Simulation summary

Calculations on NaLiMoO4 in Cmcm with DFT-r2SCAN yield a magnitude of C<sub>Q</sub>(Li) of 0.197 MHz, a Li NQR frequency ν<sub>NQR</sub> (highest line) of 0.099 MHz, an electric field gradient (EFG) V<sub>zz</sub> at molybdenum nuclei of 6.10 ×10²¹ V/m², an EFG asymmetry parameter η at the Mo site of 0.58, a magnitude of C<sub>Q</sub>(Mo) of 3.25 MHz and a Mo NQR frequency ν<sub>NQR</sub> (highest line) of 0.921 MHz.
With DFT-r2SCAN, we obtain for Ca<sub>2</sub>Nb<sub>2</sub>O<sub>7</sub> in C2/m, #12 a static k value of 11.0. As measured, Ca2Nb2O7 (monoclinic, P21) has a static permittivity of 45 (constant strain, 33 component).
Calculations on Rb<sub>4</sub>K<sub>3</sub>O<sub>2</sub>I<sub>3</sub> in Immm, #71 with r²SCAN+rVV10 yield an effective mass of electrons along the crystallographic b axis of 0.33 m0, an effective mass of electrons along the crystallographic a axis of 0.37 m0 and an electron m* (∥ c) of 0.40 m0.
Calculations on Cr2GaC MAX phase in P63/mmc with optPBE-vdW yield a N(E) within ~0.4 eV of E<sub>F</sub> of 0.924 states/eV per atom.
Calculations on ZnSnF4 in P-1 with phonons at Γ and the response to a field (r²SCAN+rVV10) yield a relative permittivity ε<sub>r</sub> (static, AMSET input) of 25.3 and a polar phonon effective energy ħω_eff of 39 meV.
With DFT-r2SCAN, we obtain for YRh<sub>2</sub>In<sub>2</sub> in P2<sub>1</sub>/m, #11 a n(In 5p) per atom summed over filled states of 2.0 and an occupied In 5p band center relative to the Fermi level of -2.96 eV.
With r²SCAN + SOC, we obtain for holes in BaPd2Se4 in P21/m (remark: The undoped crystal's own electrons and holes change the coefficient by 10 μV/K or more up to 10¹⁸ per cm³ at 600 K and up to 10¹⁹ at 900 K, and the second set's often at heavier doping and lower temperature too. Those values, of which some even have their sign reversed, hang on the gap, and on giving electrons and holes the same relaxation time. r2SCAN usually makes a gap too narrow. HSE06 gives these bands a gap of 1.09 eV) a thermopower at 900 K for a doping level of 1e+18 cm⁻³ of -199 uV/K, a thermopower at 900 K for a doping level of 1e+19 cm⁻³ of 246 uV/K, a thermopower at 900 K for a doping level of 1e+20 cm⁻³ of 354 uV/K and a thermopower at 900 K for a doping level of 1e+21 cm⁻³ of 174 uV/K.
With r²SCAN+rVV10, we obtain for La3As2Se in P-3m1 a bulk elastic modulus of 73 GPa.